Calculated properties

Formula  Symmetry  Method  Maximum altermagnetic splitting ΔE_max [eV]  avg. altermagnetic splitting ΔE_avg [eV]  Energy of the lowest non-altermagnetic order relative to the lowest altermagnetic order [meV per magnetic atom]
GdRuO3  Pnma  r2SCAN  0.14  0.016  0.0
FeSiN2  Pna21  r2SCAN  0.04  0.008  29.0
Cr5Nb2W2O18  P42nm  r2SCAN+U  0.52  0.076  1.1